DFT results

We ran r2SCAN on the aluminum–zinc anti-site defect pair in SrPt2ZnAl in No. 119 (charge: 0) and found that its energy to exchange two nearby atoms is -0.15 eV.
We ran r2SCAN on Ti2TaW in No. 74 and found that its net spin moment (with spin-orbit coupling) is 1.33 μB per formula unit.
When ordered Sn2SiTe0.25Se1.25S2.5 in No. 1 is calculated with G0W0 with spin-orbit coupling, the calculated band gap is 2.37 eV.
We ran r2SCAN on La3Pt4Al2 in No. 12 and found that its permittivity at 633 nm (ε1) is -3.8 and its permittivity at 633 nm (ε2) is 13.
When Pd2GeO6 in No. 12 is calculated with r²SCAN+rVV10, the exfoliation energy is 23.8 meV/Å², the exfoliation energy is 61 meV/atom, the layer ionisation energy is 8.31 eV and the layer electron affinity is 6.38 eV.
When Zr2Nb2FeCo in P4212 is calculated with r2SCAN, the density of states within about 0.4 eV of the Fermi level is 1.151 states/eV per atom.
We ran PET-OMat-S (machine-learned potential) on NbMnGaC in No. 187 and found that its shear modulus (Hill average) is 95.01 GPa, its Young's modulus (Hill average) is 234.8 GPa, its elastic constant C11 is 270.0 GPa, its elastic constant C12 is 92.78 GPa, its elastic constant C13 is 94.31 GPa and its elastic constant C33 is 233.2 GPa.
When LiMnH3 in No. 59 is calculated with r2SCAN, the shear modulus is 38 GPa and the Young's modulus is 96 GPa.
When ordered In0.875Ga0.125P0.625Sb0.375 in No. 160 is calculated with PBEsol, the lowest optical phonon at the zone centre (negative if imaginary) is 21.78 cm⁻¹.
When La8CoRhAu2 in No. 10 is calculated with r2SCAN, the mean Bader charge (La) is 1.01 e, the mean Bader charge (Co) is -1.84 e, the mean Bader charge (Rh) is -2.09 e and the mean Bader charge (Au) is -2.09 e.
We ran r2SCAN on BaCuAg in P-6m2 and found that its formation energy is -0.12 eV per atom.
When La6NiAs2 in P-62m is calculated with r²SCAN+rVV10, the formation energy is -0.83 eV per atom.
We ran r2SCAN on SrNiGa6 in No. 123 and found that its reflectance (450 nm) is 57 %, its reflectance (550 nm) is 53 %, its reflectance (633 nm) is 55 % and its reflectance (650 nm) is 55 %.
We ran r2SCAN on CoNi6Al in No. 123 and found that its net magnetic moment is 0.66 μB per atom.
We ran OFR2 on AuHf in P4/nmm and found that its density of states within about 0.2 eV of the Fermi level is 0.491 states/eV per atom and its mean Fermi velocity is 4.987 10⁵ m/s.
When Ba6Sr2Ni in Fm-3m is calculated with r2SCAN, the field gradient Vzz (Sr) is 0.00 ×10²¹ V/m² and the field gradient Vzz (Ni) is 0.00 ×10²¹ V/m².